DFT results

ZnWN₂ (P3m1)
functional: HSE06
cell volume V: 167.4 Å³
number of formula units Z: 4